compound	space group	case	measured	functional	result
C<sub>2</sub>CdK<sub>2</sub>O<sub>6</sub>	R-3m	-	-	r²SCAN	heat capacity C<sub>v</sub> at 50 K 52 J/(mol K); heat capacity C<sub>v</sub> at 100 K 114 J/(mol K); heat capacity C<sub>v</sub> at 200 K 163 J/(mol K); heat capacity C<sub>v</sub> at 298 K 188 J/(mol K); heat capacity C<sub>v</sub> at 600 K 234 J/(mol K); heat capacity C<sub>v</sub> at 1000 K 256 J/(mol K)
AlN<sub>2</sub>Ti	P4/mmm	-	-	LDA	average linear thermal expansion coefficient at 300 K 6.945 ×10⁻⁶ K⁻¹; Gruneisen gamma at 300 K 1.813; C<sub>p</sub>(300 K) 70.60 J/(mol K); 298.15 K entropy 50.84 J/(mol K)
AgCr<sub>4</sub>MnSe<sub>8</sub>	F-43m	-	-	r²SCAN	S<sub>vib</sub> at 50 K 50 J/(mol K); S<sub>vib</sub> at 100 K 161 J/(mol K); S<sub>vib</sub> at 200 K 349 J/(mol K); S<sub>vib</sub> at 298 K 476 J/(mol K); S<sub>vib</sub> at 600 K 713 J/(mol K); S<sub>vib</sub> at 1000 K 889 J/(mol K)
CoCrTi	Amm2	-	-	r²SCAN	energy above hull (E<sub>hull</sub>) 225 meV atom⁻¹; atomisation energy per atom 4.35 eV per atom; Fermi-level density of states 0.88 per eV per atom; bare electronic specific heat coefficient γ 6.24 mJ/(mol K²); D<sub>calc</sub> 6.83 g/cm^3
La<sub>2</sub>Rh<sub>5</sub>Si<sub>2</sub>	P4/mmm	-	-	r²SCAN	energy above hull (E<sub>hull</sub>) 106 meV atom⁻¹; atomisation energy per atom 5.82 eV per atom; Fermi-level density of states 0.47 per eV per atom; bare electronic specific heat coefficient γ 10.08 mJ/(mol K²); D<sub>calc</sub> 8.88 g/cm^3
Bi<sub>2</sub>S<sub>2</sub>Te	R3m	-	-	r2SCAN+rVV10	heat capacity C<sub>v</sub> at 50 K 58.5 J/(mol K); heat capacity C<sub>v</sub> at 100 K 95.0 J/(mol K); heat capacity C<sub>v</sub> at 200 K 115.5 J/(mol K); heat capacity C<sub>v</sub> at 298 K 120.5 J/(mol K); heat capacity C<sub>v</sub> at 600 K 123.5 J/(mol K); heat capacity C<sub>v</sub> at 1000 K 124.5 J/(mol K)
Ba<sub>3</sub>CoO<sub>9</sub>Ru<sub>2</sub>	P-3m1	-	-	r2SCAN+U	heat capacity C<sub>v</sub> at 50 K 52 J/(mol K); heat capacity C<sub>v</sub> at 100 K 142 J/(mol K); heat capacity C<sub>v</sub> at 200 K 255 J/(mol K); heat capacity C<sub>v</sub> at 298 K 306 J/(mol K); heat capacity C<sub>v</sub> at 600 K 354 J/(mol K); heat capacity C<sub>v</sub> at 1000 K 366 J/(mol K)
Ca<sub>5</sub>SbZn<sub>2</sub>	I4/mcm	-	-	r²SCAN	energy above hull (E<sub>hull</sub>) 24 meV atom⁻¹; atomisation energy per atom 2.49 eV per atom; Fermi-level density of states 0.66 per eV per atom; bare electronic specific heat coefficient γ 12.48 mJ/(mol K²); D<sub>calc</sub> 3.20 g/cm^3; formation enthalpy with spin-orbit coupling -0.502 eV per atom
AsCuOPd	P4/nmm	-	-	PBEsol+DMFT	γ 10.900 mJ/(mol K²)
lanthanum oxytelluride (La2O2Te)	I4/mmm	-	-	PBEsol	frequency of the lowest Γ-point optical mode (negative values denote imaginary frequencies) 76.38 1/cm; average linear thermal expansion coefficient at 300 K 11.12 ×10⁻⁶ K⁻¹; linear thermal expansion coefficient perpendicular to the c axis at 300 K 11.05 ×10⁻⁶ K⁻¹; CTE ∥ c at 300 K 11.25 ×10⁻⁶ K⁻¹; Gruneisen gamma at 300 K 1.416; C<sub>p</sub>(300 K) 112.60 J/(mol K)
Ni2Rh2Zn	I4/mmm	double counting: fixed, bands: r2scan, kelvin: 600	-	r2SCAN+DMFT at 600 K with a fixed double counting	percentage of magnetic-ion-derived states at the poorer edge of the DMFT gap E<sub>g</sub>, reported as 0 if E<sub>g</sub> is zero or set by a wide band 0.00 %; electronic heat capacity coefficient by DMFT 27.0 mJ/(mol K²)
CuAu4ZnAl2	R-3m	-	-	r²SCAN	energy above hull (E<sub>hull</sub>) 32 meV atom⁻¹; atomisation energy per atom 3.54 eV per atom; Fermi-level density of states 0.22 per eV per atom; bare electronic specific heat coefficient γ 4.08 mJ/(mol K²); D<sub>calc</sub> 13.05 g/cm^3; formation enthalpy with spin-orbit coupling -0.280 eV per atom
In<sub>4</sub>Rh<sub>5</sub>Ta	P4/mmm	-	-	r²SCAN	energy above hull (E<sub>hull</sub>) 29 meV atom⁻¹; atomisation energy per atom 4.98 eV per atom; Fermi-level density of states 0.50 per eV per atom; bare electronic specific heat coefficient γ 11.9 mJ/(mol K²); D<sub>calc</sub> 11.72 g/cm^3; formation enthalpy with spin-orbit coupling -0.511 eV per atom
CTi<sub>2</sub>Zr	R-3m	-	-	PET-MAD, harmonic, on a structure that the potential relaxed and DFT didn't	first phononic band gap edge ratio from a machine-learned interatomic potential (upper/lower, 1 when there is no gap) 1.12; ZPE (MLIP) 56.1 meV atom⁻¹; MLIP vibrational entropy S<sub>vib</sub> at 298 K 91.6 J/(mol K)
PSb<sub>2</sub>Y<sub>3</sub>	P-3m1	-	-	r2SCAN+rVV10	energy above hull (E<sub>hull</sub>) 36 meV atom⁻¹; atomisation energy per atom 5.22 eV per atom; Fermi-level density of states 0.13 per eV per atom; bare electronic specific heat coefficient γ 1.80 mJ/(mol K²); D<sub>calc</sub> 5.53 g/cm^3; formation enthalpy with spin-orbit coupling -1.531 eV per atom
Co<sub>2</sub>W	Immm	-	-	PBEsol+DMFT	γ 15.477 mJ/(mol K²)
AuCoRh<sub>2</sub>	I-4m2	-	-	PBEsol+DMFT	γ 47.44 mJ/(mol K²)
Sc2CoRu5B2	P4/mbm	-	-	r²SCAN	energy above hull (E<sub>hull</sub>) 17 meV atom⁻¹; atomisation energy per atom 6.14 eV per atom; Fermi-level density of states 0.70 per eV per atom; bare electronic specific heat coefficient γ 16.4 mJ/(mol K²); D<sub>calc</sub> 8.73 g/cm^3
α-molybdenum diboride (MoB2)	P6/mmm	-	MoB2 (phase not stated): Sommerfeld coefficient 3.39 mJ/(mol K²)	PBEsol+DMFT	γ 4.131 mJ/(mol K²)
sodium selenate (Na2SeO4)	Fddd	-	-	r²SCAN	heat capacity C<sub>v</sub> at 50 K 31.5 J/(mol K); heat capacity C<sub>v</sub> at 100 K 72.1 J/(mol K); heat capacity C<sub>v</sub> at 200 K 114.1 J/(mol K); heat capacity C<sub>v</sub> at 298 K 134.4 J/(mol K); heat capacity C<sub>v</sub> at 600 K 160.3 J/(mol K); heat capacity C<sub>v</sub> at 1000 K 168.7 J/(mol K)
Ba<sub>4</sub>Pt<sub>2</sub>Zn	Cm	-	-	r²SCAN	energy above hull (E<sub>hull</sub>) 80 meV atom⁻¹; atomisation energy per atom 3.58 eV per atom; Fermi-level density of states 0.64 per eV per atom; bare electronic specific heat coefficient γ 10.50 mJ/(mol K²); D<sub>calc</sub> 6.50 g/cm^3; formation enthalpy with spin-orbit coupling -0.546 eV per atom
NiS<sub>6</sub>Ti<sub>3</sub>	P-31c	-	-	r²SCAN	heat capacity C<sub>v</sub> at 50 K 35 J/(mol K); heat capacity C<sub>v</sub> at 100 K 112 J/(mol K); heat capacity C<sub>v</sub> at 200 K 195 J/(mol K); heat capacity C<sub>v</sub> at 298 K 222 J/(mol K); heat capacity C<sub>v</sub> at 600 K 242 J/(mol K); heat capacity C<sub>v</sub> at 1000 K 247 J/(mol K)
HfMo<sub>5</sub>	Cmmm	-	-	r²SCAN	energy above hull (E<sub>hull</sub>) 53 meV atom⁻¹; atomisation energy per atom 5.78 eV per atom; Fermi-level density of states 0.55 per eV per atom; bare electronic specific heat coefficient γ 7.80 mJ/(mol K²); D<sub>calc</sub> 11.15 g/cm^3; formation enthalpy with spin-orbit coupling -0.032 eV per atom
PtSn<sub>4</sub>Y	Cmcm	-	-	r²SCAN	energy above hull (E<sub>hull</sub>) 130 meV atom⁻¹; atomisation energy per atom 4.27 eV per atom; Fermi-level density of states 0.44 per eV per atom; bare electronic specific heat coefficient γ 6.18 mJ/(mol K²); D<sub>calc</sub> 8.51 g/cm^3; formation enthalpy with spin-orbit coupling -0.450 eV per atom